Computed values

Crystal  Symmetry  Method  Logarithmic derivative of the magnetic moment with respect to volume  B [GPa]
intermetallic Ti3FeRu2  No. 123  DFT-r2SCAN  4.48  201
intermetallic Y3Co2Cu  No. 123  DFT-r2SCAN  1.18  74.1
scandium manganese germanide (ScMn2Ge2)  No. 139  DFT-r2SCAN  1.17  78.7
Hf4NiZn3  P4/mmm  DFT-r2SCAN  2.67  130